DFT results

| Formula | Space group | System | Method | Remark | Binding energy of the complex (energy cost of separating the pair) for C_Si^2- + O_i^2- → (C_Si–O_i)^4- [eV] |
|---|---|---|---|---|---|
| β-Si3N4 | P6_3/m | complex formed by a C-for-Si substitution and interstitial O | PBE0 | C_Si–O_i(-4) can rearrange into a lower defect; some electrons of C_Si–O_i(-4) may be the host's own; C_Si–O_i(-4) may not be converged; C_Si–O_i can rearrange into a lower defect; the host may rearrange around O_i(-2) | -0.86 |